Calculated properties

Calculations on KBaRhO3 (space group C2/m) with r2SCAN yield a heat of formation of -1.75 eV per atom.